Simulation summary

* GdCuW2O8 in P-1: r2SCAN+U Debye mean of the sound speeds 2.58 km/s, highest sound speed in any direction 4.91 km/s, lowest sound speed in any direction 1.92 km/s, acoustic impedance of a polycrystal 35.4 MRayl, least lattice thermal conductivity at 300 K by Cahill's model 0.86 W/(m K)